Simulation summary

## K2Ge3Br8 (C2/m)
r2SCAN+rVV10 shifted to the HSE06 gap results
onset of direct absorption at 1 per μm: 3.76 eV
calculated onset above band gap: 0.37 eV
onset of direct absorption at 10 per μm: 3.94 eV
direct absorption at 589 nm: 0.00 per μm
efficiency of an ideal solar cell 0.5 μm thick by direct absorption: 0.5 %